Computed values

We ran r2SCAN meta-GGA on hexagonal IrRu6W in P-6m2 and found that its D_calc is 14.74 g/cm3, its energy relative to the most stable decomposition products is 38 meV/atom, its cohesive energy E_c is 6.69 eV per atom and its electronic DOS g(E_F) is 0.52 per eV per atom.
As measured, LiBr (Fm-3m) has a density of 3.46 g/cm³ (theoretical density). As measured, LiBr (rock salt, Fm-3m) has a cohesive energy of 3.1 eV per atom. When wurtzite lithium bromide is calculated with r2SCAN+rVV10, the D_calc is 2.94 g/cm3, the energy relative to the most stable decomposition products is 13 meV/atom and the cohesive energy E_c is 3.27 eV per atom.
When Sc5GeTe4 in I4/m is calculated with r2SCAN meta-GGA, the D_calc is 5.42 g/cm3, the energy relative to the most stable decomposition products is 26 meV/atom, the cohesive energy E_c is 4.58 eV per atom and the electronic DOS g(E_F) is 0.64 per eV per atom.
We ran r2SCAN+D4 on IO2F in Pca21 and found that its D_calc is 4.56 g/cm3 and its energy relative to the most stable decomposition products is 52 meV/atom.
When Mg4PtCu in I422 is calculated with r2SCAN meta-GGA, the D_calc is 5.42 g/cm3, the energy relative to the most stable decomposition products is 23 meV/atom, the cohesive energy E_c is 3.16 eV per atom and the electronic DOS g(E_F) is 0.36 per eV per atom.
When triclinic Ge2ON2 in P-1 is calculated with r2SCAN meta-GGA, the D_calc is 6.18 g/cm3, the energy relative to the most stable decomposition products is 162 meV/atom and the cohesive energy E_c is 4.53 eV per atom.
We ran r2SCAN+rVV10 on layered hexagonal MoMgN2 and found that its D_calc is 6.42 g/cm3, its energy relative to the most stable decomposition products is -239 meV/atom and its cohesive energy E_c is 5.48 eV per atom.
We ran r2SCAN+rVV10 on monoclinic Bi18GdSb5Se36 in Pm and found that its D_calc is 7.05 g/cm3, its energy relative to the most stable decomposition products is 25 meV/atom and its cohesive energy E_c is 3.14 eV per atom.
We ran r2SCAN+U+rVV10 on Cu10Al11SiO23F in Pm and found that its D_calc is 4.95 g/cm3 and its energy relative to the most stable decomposition products is 55 meV/atom.
When orthorhombic LaSrSi3 in Cmcm is calculated with r2SCAN meta-GGA, the D_calc is 4.33 g/cm3.
When monoclinic InAlGa2P4 in Cm is calculated with r2SCAN meta-GGA, the D_calc is 3.848 g/cm3, the average nearest-neighbour interatomic distance is 2.317 Å, the lattice parameter along the a axis is 13.31 Å, the unit-cell edge length b is 3.917 Å, the cell length c is 6.805 Å and the β (conventional cell) is 99.72 degrees.
We ran r2SCAN meta-GGA on Be2Zn4Se4STe in P1 and found that its D_calc is 4.931 g/cm3, its average nearest-neighbour interatomic distance is 2.322 Å, its lattice parameter along the a axis is 6.452 Å, its unit-cell edge length b is 6.736 Å, its cell length c is 6.741 Å and its mean Be-site bond distance (CN = 4) is 2.298 Å.
When rhombohedral CuSr2O2Cl in R-3m is calculated with r2SCAN+U+rVV10, the D_calc is 4.04 g/cm3 and the energy relative to the most stable decomposition products is 21 meV/atom.
We ran r2SCAN meta-GGA on monoclinic Zn3SnC4N8 in C2 and found that its D_calc is 3.59 g/cm3, its energy relative to the most stable decomposition products is 99 meV/atom and its cohesive energy E_c is 4.79 eV per atom.
We ran r2SCAN+rVV10 on Cu2MoSe4 in Ama2 and found that its D_calc is 6.460 g/cm3, its average nearest-neighbour interatomic distance is 2.391 Å, its lattice parameter along the a axis is 6.936 Å, its unit-cell edge length b is 8.159 Å and its cell length c is 9.793 Å.
We ran r2SCAN meta-GGA on monoclinic Ba2C3 in C2/m and found that its D_calc is 4.39 g/cm3 and its cohesive energy E_c is 5.52 eV per atom.
When cubic Bi2Ba in Fd-3m is calculated with r2SCAN meta-GGA, the D_calc is 8.380 g/cm3, the average nearest-neighbour interatomic distance is 3.583 Å, the lattice parameter along the a axis is 9.584 Å and the shortest Bi–X distance (X any atom) is 3.388 Å.
When amorphous B18Co66Hf16 alloy is calculated with r2SCAN meta-GGA (remark: a learned potential made the glass), the material density is 10.1 g/cm3.
When Ni5Ir in C2/m is calculated with r2SCAN meta-GGA, the D_calc is 11.90 g/cm3, the energy relative to the most stable decomposition products is 15 meV/atom, the cohesive energy E_c is 5.06 eV per atom and the electronic DOS g(E_F) is 1.11 per eV per atom.
We ran r2SCAN meta-GGA on monoclinic Ni8Co2Mn in C2/m and found that its D_calc is 8.97 g/cm3, its energy relative to the most stable decomposition products is 24 meV/atom, its cohesive energy E_c is 4.60 eV per atom and its electronic DOS g(E_F) is 0.78 per eV per atom.
We ran r2SCAN+rVV10 on a-La0.55Si0.36Ba0.09O1.635 (remark: a learned potential made the glass) and found that its material density is 5.131 g/cm3, its tensile modulus is 72.360 GPa, its mean coordination of the cations is 6.070, its mean bond distance is 2.335 Å and its formation energy per atom (E_form) is -3.489 eV per atom.
When monoclinic NbLaBa2O6 in C2/m is calculated with r2SCAN meta-GGA, the D_calc is 6.18 g/cm3 and the cohesive energy E_c is 6.44 eV per atom.
We ran r2SCAN meta-GGA on monoclinic SnAuMnNbSi in C2/m and found that its D_calc is 9.05 g/cm3, its energy relative to the most stable decomposition products is 156 meV/atom, its cohesive energy E_c is 4.46 eV per atom and its electronic DOS g(E_F) is 0.40 per eV per atom.
When orthorhombic Ga5CrNb12C6 in Amm2 is calculated with r2SCAN meta-GGA, the D_calc is 7.57 g/cm3, the energy relative to the most stable decomposition products is 44 meV/atom, the cohesive energy E_c is 6.40 eV per atom and the electronic DOS g(E_F) is 0.41 per eV per atom.